* (0 1 0) BaGe surface [No. 63], terminated by Ba over Ge: r²SCAN average surface stress (fxx + fyy)/2 (positive in tension) 0.7 N/m
* (10-10) Bi2Pb2Te5 surface [No. 164], terminated by Te (out of BiTe2) over BiTe (out of BiTe2) and Pb2Te: r2SCAN+rVV10 average surface stress (fxx + fyy)/2 (positive in tension) 0.6 N/m
* (1 1 2) CuLaSeTe surface [No. 14], terminated by La2CuTeSe over Se: r2SCAN+rVV10 average surface stress (fxx + fyy)/2 (positive in tension) 0.0 N/m
* (01-15) Al4C5Hf2 surface [No. 166], terminated by Al over 2 C: r²SCAN average surface stress (fxx + fyy)/2 (positive in tension) 1.1 N/m
* (1 0 2) Eu5HSn3 surface [No. 140], terminated by Eu over Sn: r²SCAN average surface stress (fxx + fyy)/2 (positive in tension) 0.1 N/m
* NiAs-type MoN [P63/mmc], (10-10) surface, ending in N over 2 Mo: r²SCAN average surface stress (fxx + fyy)/2 (positive in tension) -2.4 N/m
* (1 0 0) Ge2Pt2Sr surface [No. 129], terminated by Ge2Pt2Sr over Ge2Pt2Sr: r²SCAN average surface stress (fxx + fyy)/2 (positive in tension) 1.8 N/m
* LaNiO3 [R-3c], (10-14) surface, ending in O over LaNiO: r²SCAN average surface stress (fxx + fyy)/2 (positive in tension) 1.0 N/m
* NdRhSi2 [Cmcm], (001) surface, ending in NdRhSi2 over NdRhSi2: r²SCAN average surface stress (fxx + fyy)/2 (positive in tension) 2.0 N/m
* (0 1 1) alpha-Al11La3 surface, terminated by a half-occupied layer of Al over Al and La: r²SCAN average surface stress (fxx + fyy)/2 (positive in tension) 1.0 N/m
* MnCo4Ga5 [P4/mmm], (001) surface, ending in half a plane of Mn over Ga: r²SCAN average surface stress (fxx + fyy)/2 (positive in tension) 1.9 N/m
* (10-11) Ni5Sc surface [No. 191], terminated by a half-occupied layer of Ni over Ni and ScNi2: r²SCAN average surface stress (fxx + fyy)/2 (positive in tension) 1.4 N/m
* (1 0 0) Au2InSc surface [No. 225], terminated by a half-occupied layer of Au over ScIn: r²SCAN average surface stress (fxx + fyy)/2 (positive in tension) 0.9 N/m
* (0 0 1) Cu2MgSiTe4 surface [No. 121], terminated by a half-occupied layer of Cu over 2 Te: r2SCAN+rVV10 average surface stress (fxx + fyy)/2 (positive in tension) 0.1 N/m
* (1 0 1) LaPS surface [No. 62], terminated by La over LaS: r²SCAN average surface stress (fxx + fyy)/2 (positive in tension) 0.8 N/m
* BaCrN3 [P21/m], (001) surface, ending in N over N and Ba: r²SCAN average surface stress (fxx + fyy)/2 (positive in tension) 0.6 N/m
* (1 0 1) Al5Mn3 surface [No. 139], terminated by a half-occupied layer of Mn over Al: r²SCAN average surface stress (fxx + fyy)/2 (positive in tension) 0.9 N/m
* (0 1 1) NbPSe surface [No. 71], terminated by Se over P: r²SCAN average surface stress (fxx + fyy)/2 (positive in tension) 3.2 N/m
* (2 0 1) FTl surface [No. 57], terminated by Tl over F, Tl and F: r2SCAN+rVV10 average surface stress (fxx + fyy)/2 (positive in tension) 0.1 N/m
* (0 1 1) Al8Ir2V surface [No. 71], terminated by a half-occupied layer of V over Al: r²SCAN average surface stress (fxx + fyy)/2 (positive in tension) 0.6 N/m
* (4 0 -1) Mn2NbSe6 surface [No. 12], terminated by Se (out of MnSe) over Mn (out of MnSe) and Se: r2SCAN+rVV10 average surface stress (fxx + fyy)/2 (positive in tension) 0.4 N/m
* (10-10) CaGaSn surface [No. 194], terminated by a half-occupied layer of Ca over GaSn: r²SCAN average surface stress (fxx + fyy)/2 (positive in tension) 1.3 N/m
* Ca4YIn5 [P4/mmm], (110) surface, ending in Ca4YIn5 over Ca4YIn5: r²SCAN average surface stress (fxx + fyy)/2 (positive in tension) 0.8 N/m
* (1 0 0) Cu4MgY surface [No. 216], terminated by a half-occupied layer of Mg over 2 Cu: r²SCAN average surface stress (fxx + fyy)/2 (positive in tension) 0.9 N/m